First-principles data

Crystal	Space group	Theory	Result
CaCr2Ge2O8	P-3c1	PBE+U	conventional cell volume 393.4 Å³; number of formula units Z 2
Rb2AgAuH6	No. 139	WC	conventional cell volume (20 atoms) 303.3 Å³